Simulation summary

When ScHfNi$_2$Al$_4$ [Amm2, #38] is calculated with r2SCAN, the density of states at the Fermi level is 0.24 per eV per atom.

When V$_{11}$Ru [Immm, #71] is calculated with r2SCAN, the density of states at the Fermi level is 1.27 per eV per atom.

We ran r2SCAN on TiPH [P$\bar{6}$m2, #187] and found that its density of states at the Fermi level is 0.042 per eV per atom.

When YTi$_2$Co$_3$ [P4/mmm, #123] is calculated with r2SCAN, the density of states at the Fermi level is 0.35 per eV per atom.